Simulation summary

Q: What does r2SCAN shifted to the HSE06 gap give for monoclinic Rb3RhF7 in #8?
A: The calculated offset of the absorption onset above the band gap is 0.06 eV, the absorption threshold for vertical transitions at α = 10 μm⁻¹ is 5.42 eV, the direct optical absorption coefficient α at λ = 589 nm is 0.00 per μm and the theoretical maximum power conversion efficiency of a 0.5 μm thick solar cell from direct absorption is 4.5 %.

Task: estimate the r2SCAN+rVV10 result for triclinic 2,3-dihydroxysuccinic acid in #2.
Answer: elastic tensor component C44 25.3 GPa, elastic tensor component C55 27.2 GPa, elastic tensor component C66 28.1 GPa, elastic tensor component C14 13.1 GPa, elastic tensor component C15 -17.3 GPa and elastic tensor component C16 -22.6 GPa

Q: What does r²SCAN give for Pd6AgBi in P4/mmm?
A: The shear modulus μ is 33.0 GPa, the Young's modulus E is 92.2 GPa, the lateral contraction ratio ν is 0.40, the density ρ is 12.2 g/cm^3, the incompressibility K is 152 GPa and the universal anisotropy index A^U is 3.4.

Q: What does r²SCAN give for tetragonal Ca2MgRh4As3 in #115?
A: The K_0 is 122 GPa.

Task: estimate the r²SCAN result for Ga_Ge at the NiGe(212)/Ge(001) interface (1.55×10¹⁴ per cm²) (remark: the contact is strongly strained; an idealized interface; this method failed its lab check).
Answer: energy at the Ge site in bulk NiGe relative to the main interface site 0.17 eV

Task: estimate the r²SCAN result for trigonal PrAlSi2 in #164 (remark: metallic, and in good metals electrons carry most of the heat).
Answer: Pugh's ductility index (B/G) 1.96, speed of longitudinal sound waves 5.56 km/s, transverse speed of sound 3.07 km/s, mean acoustic wave velocity 3.42 km/s, Debye temperature θ_D 368 K and minimum phonon thermal conductivity 0.85 W/m·K

Q: What does r²SCAN give for orthorhombic TaFe2B4 in #71?
A: The logarithmic volume derivative of the magnetic moment is 2.38 and the incompressibility K is 251 GPa.

Q: What does MACE-MPA-0 (machine-learned potential) give for orthorhombic RhCo3Ni2 in #38 (+2.4% biaxial strain in the (001) plane, other dimensions held)?
A: The strain energy E_s is 18.55 meV atom⁻¹ and the mean biaxial stress (tension positive) is 10.01 GPa.